Computed values

Crystal, Symmetry, Functional, Remark, Result
SrAu₃Ga, "P4/nmm, No. 129", GGA-PBEsol, -, unit cell volume (Z = 2) 216.4 Å³
Tb₂Ge₂O₇ (terbium pyrogermanate), "P1, No. 1", r²SCAN+rVV10, -, unit cell volume (22 atoms) 277.4 Å³
HfCo₄Ge₃, "I4/mmm, No. 139", HSEsol, doubtful: it relaxed to a cell whose proportions differ from the given one's by over 8%, unit cell volume (16 atoms) 200.7 Å³
ZnWO₄ (zinc tungstate), "C2/c, No. 15", DFT-LDA, -, volume of the unit cell 261.6 Å³; number of formula units Z 4; volume per atom 10.90 Å³
NaLi3S2, Fd-3m, DFT-LDA, -, cell volume V 1525 Å³; number of formula units Z 16; volume per atom 15.89 Å³
MgY2, I4/mmm, GGA-PBEsol, -, unit cell volume (Z = 2) 168.5 Å³
Zr₂CSb, "P6₃/mmc, No. 194", OFR2, -, unit-cell volume (Z = 2) 142.0 Å³; volume per atom 17.75 Å³
Hf₃Rh₂Cu, "P4/mmm, No. 123", SevenNet-l3i5 (machine-learned potential), doubtful: it relaxed to a cell whose proportions differ from the given one's by over 8%, unit cell volume (6 atoms) 104.1 Å³
Cu, Fm-3m, GGA-PBE, -, conventional cell volume 47.96 Å³; number of atoms in the cell 4
Ga₄NP₂Sb, "P-4m2, No. 115", TPSS, -, cell volume V (Z = 1) 158.4 Å³
Pb₂SSe, "P4mm, No. 99", DFT-LDA, -, conventional cell volume 104.8 Å³; number of formula units Z 1
TaTiWC₃, "I4mm, No. 107", GGA-PBEsol, -, unit cell volume (12 atoms) 124.7 Å³
ZrAlFe₂Ir₂Ga₂, "P-4m2, No. 115", GGA-PBEsol, -, unit cell volume 109.1 Å³; number of formula units Z 1
braggite (PdPt₃S₄), -, r²SCAN+rVV10, -, volume of the conventional unit cell 271.7 Å³; number of atoms in the cell 16
InGa₂Al₂N₅, "R3m, No. 160", r²SCAN, -, volume of the conventional unit cell (hexagonal axes) 353.7 Å³; number of formula units Z 3
zincblende cadmium selenide, -, HSE06+D3, -, volume of the unit cell (Z = 4) 221.7 Å³